Within r2SCAN meta-GGA, Na3Ga(PO4)2 (P-1) is found to have a G of 29.1 GPa, a modulus of elasticity in tension of 73.8 GPa, a Poisson's coefficient ν of 0.27, a crystallographic density D_x of 3.22 g cm⁻³, a bulk modulus of 52.0 GPa and a universal anisotropy index A^U of 0.43.